DFT results

compound; symmetry; system; theory; result
rutile SnO2; P42/mnm; N on O's site next to N on O's site; DFT (r2SCAN); "lowest energy found relative to the nearest-neighbour configuration for defects 4.12 Å apart in charge state -2 0.00 eV; lowest energy found relative to the nearest-neighbour configuration for defects 4.13 Å apart in charge state -2 0.07 eV; lowest energy found relative to the nearest-neighbour configuration for defects 4.71 Å apart in charge state -2 -0.02 eV; lowest energy found relative to the nearest-neighbour configuration for defects 4.76 Å apart in charge state -2 -0.01 eV"
cadmium telluride; -; Cl-for-Te substitution complexed with a Ga-for-Cd substitution (Cl_Te–Ga_Cd); DFT (r2SCAN); lowest energy found relative to the nearest-neighbour configuration for defects 5.44 Å apart in charge state +2 -0.26 eV
bromellite (beryllia); -; B-for-Be substitution complexed with a Li-for-Be substitution (B_Be–Li_Be); DFT (r2SCAN); lowest energy found relative to the nearest-neighbour configuration for defects 3.8 Å apart in charge state 0 0.29 eV
wurtzite ZnO; P63mc; Li on Zn's site next to a vacancy of O; DFT (r2SCAN); "lowest energy found relative to the nearest-neighbour configuration for defects 3.23 Å apart in charge state +1 0.45 eV; lowest energy found relative to the nearest-neighbour configuration for defects 3.79 Å apart in charge state +1 0.52 eV; lowest energy found relative to the nearest-neighbour configuration for defects 4.57 Å apart in charge state +1 0.54 eV"
monoclinic ZrO2; P21/c; C on O's site next to Ta on Zr's site; DFT (r2SCAN); "lowest energy found relative to the nearest-neighbour configuration for defects 3.88 Å apart in charge state -1 0.69 eV; lowest energy found relative to the nearest-neighbour configuration for defects 4.05 Å apart in charge state -1 0.70 eV; lowest energy found relative to the nearest-neighbour configuration for defects 4.27 Å apart in charge state -1 0.69 eV; lowest energy found relative to the nearest-neighbour configuration for defects 4.4 Å apart in charge state -1 0.73 eV; lowest energy found relative to the nearest-neighbour configuration for defects 4.47 Å apart in charge state -1 0.68 eV; lowest energy found relative to the nearest-neighbour configuration for defects 4.52 Å apart in charge state -1 0.58 eV"
4H-SiC; P63mc; As on Si's site next to N on C's site; DFT (r2SCAN); lowest energy found relative to the nearest-neighbour configuration for defects 3.61 Å apart in charge state +2 -0.66 eV
CuAu-I ordered GaInAs2; P-4m2; C-for-As substitution complexed with a Zn-for-Ga substitution (C_As–Zn_Ga), an ordered alloy; DFT (r2SCAN); "lowest energy found relative to the nearest-neighbour configuration for defects 4.84 Å apart in charge state -2 -0.15 eV; lowest energy found relative to the nearest-neighbour configuration for defects 5.01 Å apart in charge state -2 -0.14 eV"